Calculations on Ga4LaMg in P6/mmm with r2SCAN yield a cell volume V (6 atoms) of 122.5 Å³. With r²SCAN+rVV10, we obtain for indium selenide bromide in P21/m a cell volume V of 169.9 Å³ and a number of atoms in the cell of 6.